DFT results

Ag2As (space group P4/nmm) / PBEsol / conventional cell volume 108.4 Å³ / number of atoms in the cell 6 / volume per atom 18.06 Å³
FeMnO2 (space group C2/m) / MACE-MPA-0 (machine-learned potential) / conventional cell volume 90.73 Å³ / number of atoms in the cell 8 / volume per atom 11.34 Å³
NbIr3 (space group Pm-3m) / r2SCAN / cell volume (4 atoms) 59.28 Å³
alpha-cristobalite germanium(IV) oxide (space group P4_12_12) / HSE06 / cell volume 187.6 Å³ / number of atoms in the cell 12